Calculated properties

a dielectric-dependent hybrid + spin-orbit coupling gives the BaSnO3/BaTiO3 interface (substrate: PbSnO3(001)) an E_v(BaSnO3) - E_v(BaTiO3) of -0.900 eV, a calculated energy gap of BaSnO3 of 3.334 eV and a calculated energy gap of BaTiO3 of 3.064 eV.